With r²SCAN, we obtain for LuCuO2 (space group No. 194) (temperature: 300) a lattice thermal conductivity κL in the c direction at 300 K from the phonon BTE with the r2SCAN functional of 23.09 W/m-K.
Calculations on CsKHfMoN4 (space group No. 198) (temperature: 300) with r²SCAN yield a lattice thermal conductivity κL in the c direction at 300 K from the phonon BTE with the r2SCAN functional of 1.12 W/m-K.
With r²SCAN, we obtain for double perovskite Sr2AlTaO6 (space group No. 225) (temperature: 300, grain: 20) a lattice thermal conductivity κL in the c direction at 300 K from the phonon BTE with the r2SCAN functional of 9.45 W/m-K.
With r²SCAN, we obtain for YScTe2Se2 (space group No. 2) (temperature: 300) a lattice thermal conductivity κL in the c direction at 300 K from the phonon BTE with the r2SCAN functional of 1.27 W/m-K.